Calculated properties

[HSE06 + spin-orbit coupling] CaCuScTe2Se in Cmcm, holes: Seebeck coefficient at 900 K (doping 1e+18 per cm³) = 504 μV/K, Seebeck coefficient at 900 K (doping 1e+19 per cm³) = 388 μV/K, Seebeck coefficient at 900 K (doping 1e+20 per cm³) = 211 μV/K, Seebeck coefficient at 900 K (doping 1e+21 per cm³) = 77 μV/K